According to r²SCAN, largely disordered Ca3Lu on a-ZrO2, with 7 O/nm² at the interface (remark: a learned potential made the glass) has a work function of the metal surface exposed by separating the interface of 3.258 eV.
According to r²SCAN, crystalline PtV on a-HfSiO4, with 4.5 O/nm² at the interface (remark: a learned potential made the glass) has a work function of the metal surface exposed by separating the interface of 5.289 eV and a work per unit area to separate the interface without relaxation of 2.035 J/m².
At the r²SCAN level, crystalline Ti3WC4 on a-HfO2, with 4.5 O/nm² at the interface (remark: a learned potential made the glass) shows a work function of the metal surface exposed by separating the interface of 5.087 eV.
At the r²SCAN level, Hf3Al on amorphous ZrO2 (remark: a learned potential made the glass) shows a work function of the metal surface exposed by separating the interface of 3.60 eV and a work per unit area to separate the interface without relaxation of 4.15 J/m².
At the r²SCAN level, crystalline NiW on a-ZrO2, with 7 O/nm² at the interface (remark: a learned potential made the glass) shows a work function of the metal surface exposed by separating the interface of 5.425 eV and a work per unit area to separate the interface without relaxation of 2.504 J/m².
According to r²SCAN, crystalline V3TiN4 on amorphous Al2O3 with 4.5 O/nm² between them (remark: a learned potential made the glass) has a work function of the metal surface exposed by separating the interface of 5.805 eV.
At the r²SCAN level, largely disordered Sc3Nb on amorphous ZrO2 with 7 O/nm² between them (remark: a learned potential made the glass) shows a work function of the metal surface exposed by separating the interface of 3.321 eV.
At the r²SCAN level, crystalline Zr3ScN4 on a-Al2O3, with 7 O/nm² at the interface (remark: a learned potential made the glass) shows a work function of the metal surface exposed by separating the interface of 4.895 eV.
At the r²SCAN level, CaTl on a-HfO2 (remark: a learned potential made the glass) shows a work function of the metal surface exposed by separating the interface of 2.816 eV and a work per unit area to separate the interface without relaxation of 2.308 J/m².
At the r²SCAN level, PdPt on a-ZrO2 (remark: a learned potential made the glass) shows a work function of the metal surface exposed by separating the interface of 4.97 eV and a work per unit area to separate the interface without relaxation of 1.31 J/m².
At the r²SCAN level, Ag3Hf on a-Al2O3 (remark: a learned potential made the glass) shows a work function of the metal surface exposed by separating the interface of 3.91 eV and a work per unit area to separate the interface without relaxation of 1.08 J/m².
According to r²SCAN, Cr3Ca on a-ZrO2 (remark: a learned potential made the glass) has a work function of the metal surface exposed by separating the interface of 2.96 eV and a work per unit area to separate the interface without relaxation of 3.12 J/m².
At the r²SCAN level, crystalline NbRu on a-HfO2, with 2 O/nm² at the interface (remark: a learned potential made the glass) shows a work function of the metal surface exposed by separating the interface of 4.512 eV and a work per unit area to separate the interface without relaxation of 3.067 J/m².
According to r²SCAN, largely disordered NbNi on a-ZrO2, with 2 O/nm² at the interface (remark: a learned potential made the glass) has a work function of the metal surface exposed by separating the interface of 4.244 eV and a work per unit area to separate the interface without relaxation of 3.435 J/m².
At the r²SCAN level, largely disordered SrTi on amorphous ZrO2 with 2 O/nm² between them (remark: a learned potential made the glass) shows a work function of the metal surface exposed by separating the interface of 2.810 eV and a work per unit area to separate the interface without relaxation of 3.826 J/m².
At the r²SCAN level, Sb3Co on a-HfSiO4 (remark: a learned potential made the glass) shows a work function of the metal surface exposed by separating the interface of 4.39 eV and a work per unit area to separate the interface without relaxation of 0.143 J/m².
At the r²SCAN level, Ru3Ir on amorphous ZrO2 (remark: a learned potential made the glass) shows a work function of the metal surface exposed by separating the interface of 4.56 eV and a work per unit area to separate the interface without relaxation of 2.10 J/m².
At the r²SCAN level, crystalline Nb3VC4 on amorphous HfO2 with 2 O/nm² between them (remark: a learned potential made the glass) shows a work function of the metal surface exposed by separating the interface of 5.573 eV and a work per unit area to separate the interface without relaxation of 2.934 J/m².
At the r²SCAN level, crystalline OsTa on amorphous HfSiO4 with 4.5 O/nm² between them (remark: a learned potential made the glass) shows a work function of the metal surface exposed by separating the interface of 4.881 eV and a work per unit area to separate the interface without relaxation of 2.203 J/m².
At the r²SCAN level, crystalline NbAlN2 on a-Al2O3, with 4.5 O/nm² at the interface (remark: a learned potential made the glass) shows a work function of the metal surface exposed by separating the interface of 5.736 eV.